Simulation summary

[r2SCAN] NbIr3PdAl [C2/m], (0 0 1) facet, slab: large: E_ads(H) from r2SCAN = -0.38 eV